1. Np2MnCl8 (C2/m, No. 12): r2SCAN+U+rVV10 shifted to the HSE06 gap direct absorption edge (α = 1 μm⁻¹) 3.36 eV, computed offset of the absorption onset above the band gap 0.00 eV, direct absorption edge (α = 10 μm⁻¹) 4.06 eV, 589 nm absorption coefficient due to k-conserving transitions 0.00 per μm, maximum theoretical PV efficiency for a 0.5-micrometer-thick absorber (direct absorption only) 1.9 %